Calculated properties

crystal & symmetry & method & result \\
\hline
Na2CsBO3 & Pmmn & DFT (r2SCAN) & mass per unit volume 2.83 g/cm³; energy above the lowest-energy combination of other phases 158 meV per atom; cohesive energy Ec 4.48 eV/atom \\
UZr7B16 & P6/mmm & DFT (r2SCAN) & mass per unit volume 6.87 g/cm³; energy above the lowest-energy combination of other phases 57 meV per atom; cohesive energy Ec 6.96 eV/atom; Fermi-level density of states 0.16 per eV per atom \\